Simulation summary

hafnium zirconium vanadium sulfide Hf2Zr2VS10 (C2/m), Ti_Zr, on 1 of 4 sublattice sites | rVV10 | density of states within about 0.4 eV of the Fermi level: 0.249 states/eV per atom | spin polarisation near the Fermi level: 61.57 % | net spin moment of the cell: 2 μB | largest spin moment on one atom: 0.982 μB